Computed values

Within r2SCAN+U, barium zinc molybdenum oxide (Ba3ZnMo2O9) (space group C2) is found to have a largest on-site spin moment (sphere-integrated) of 0.49 μ_B and a stabilization energy of the best altermagnetic state over the best competing magnetic state of -23 meV per magnetic atom.
spinel cadmium ferrite was studied in r2SCAN+U, where its largest on-site spin moment (sphere-integrated) equals 4.02 μ_B and its stabilization energy of the best altermagnetic state over the best competing magnetic state equals -7.9 meV per magnetic atom.
Within r2SCAN meta-GGA, Sr2MnRh4Ge3 (space group P-4m2) is found to have a largest on-site spin moment (sphere-integrated) of 3.83 μ_B.
CsCuUTe3 (space group Cmcm) was studied in r2SCAN+rVV10, where its largest on-site spin moment (sphere-integrated) equals 2.17 μ_B.
Within r2SCAN+U, AuCr(SO4)2 (space group C2/m) is found to have a largest on-site spin moment (sphere-integrated) of 2.43 μ_B.
Within r2SCAN+rVV10, lithium thallium neptunium telluride (LiTl3Np2Te6) (space group C2/m) is found to have a largest on-site spin moment (sphere-integrated) of 3.35 μ_B.
Gd2Nb3Ge4 (space group Pnma) was studied in r2SCAN meta-GGA, where its largest on-site spin moment (sphere-integrated) equals 7.07 μ_B, its average spin splitting in the highest 1 eV of occupied states equals 0.019 eV, its average spin splitting within 1 eV above the conduction band minimum equals 0.031 eV and its stabilization energy of the best altermagnetic state over the best competing magnetic state equals -0.1 meV per magnetic atom.
Within r2SCAN meta-GGA, strontium rhodium ruthenium oxide (Sr2RhRuO6) (space group C2/m) is found to have a largest on-site spin moment (sphere-integrated) of 1.46 μ_B.